## tetragonal BaLa₂Cr₂O₇ [I4/mmm, no. 139]
r2SCAN+U results
vibrational free energy (50 K): 58 meV/atom
vibrational free energy (100 K): 56 meV/atom
vibrational free energy (200 K): 46 meV/atom
vibrational free energy (298 K): 27 meV/atom
vibrational free energy (600 K): -67 meV/atom
vibrational free energy (1000 K): -248 meV/atom

## monoclinic ZrSnF₆ [P2/c, no. 13]
r2SCAN+rVV10 results
vibrational free energy (50 K): 48 meV/atom
vibrational free energy (100 K): 45 meV/atom
vibrational free energy (200 K): 32 meV/atom
vibrational free energy (298 K): 10 meV/atom
vibrational free energy (600 K): -97 meV/atom
vibrational free energy (1000 K): -297 meV/atom

## cubic Cs₄SiTe₄ [P-43n, no. 218]
r2SCAN+rVV10 results
vibrational free energy (50 K): 14 meV/atom
vibrational free energy (100 K): 3 meV/atom
vibrational free energy (200 K): -35 meV/atom
vibrational free energy (298 K): -84 meV/atom
vibrational free energy (600 K): -280 meV/atom
vibrational free energy (1000 K): -600 meV/atom

## rhombohedral PdPt₄S₈ [R-3m, no. 166]
r2SCAN results
vibrational free energy (50 K): 41 meV/atom
vibrational free energy (100 K): 37 meV/atom
vibrational free energy (200 K): 22 meV/atom
vibrational free energy (298 K): -3 meV/atom
vibrational free energy (600 K): -121 meV/atom
vibrational free energy (1000 K): -336 meV/atom

## Tutton's salt Rb₂Ni(SO₄)₂·6H₂O
r2SCAN+U results
vibrational free energy (50 K): 172 meV/atom
vibrational free energy (100 K): 170 meV/atom
vibrational free energy (200 K): 161 meV/atom
vibrational free energy (298 K): 147 meV/atom
vibrational free energy (600 K): 79 meV/atom
vibrational free energy (1000 K): -55 meV/atom

## triclinic Cd₂FeGeO₄ [P1, no. 1]
r2SCAN+U results
vibrational free energy (50 K): 52 meV/atom
vibrational free energy (100 K): 48 meV/atom
vibrational free energy (200 K): 33 meV/atom
vibrational free energy (600 K): -105 meV/atom
vibrational free energy (1000 K): -311 meV/atom

## triclinic BaV₃O₈ [P-1, no. 2]
r2SCAN+U results
vibrational free energy (50 K): 70 meV/atom
vibrational free energy (100 K): 68 meV/atom
vibrational free energy (200 K): 58 meV/atom
vibrational free energy (298 K): 40 meV/atom
vibrational free energy (600 K): -51 meV/atom
vibrational free energy (1000 K): -225 meV/atom

## Cu2ZnGeTe4 [I-4]
r2SCAN+rVV10 results
vibrational free energy (50 K): 23 meV/atom
vibrational free energy (100 K): 17 meV/atom
vibrational free energy (200 K): -8 meV/atom
vibrational free energy (298 K): -44 meV/atom
vibrational free energy (600 K): -199 meV/atom
vibrational free energy (1000 K): -465 meV/atom